compound; symmetry; method; cell volume V (hexagonal axes) [Å³]; number of formula units Z
Cd₃HgSb₄P₄; R3m; MACE-MPA-0 (machine-learned potential); 930.0; 3